DFT results

| Compound | Space group | Method | Net moment [μB/formula unit] |
|---|---|---|---|
| Rb4BiSnI3 | P-3m1 | r2SCAN+rVV10 | 0.00 |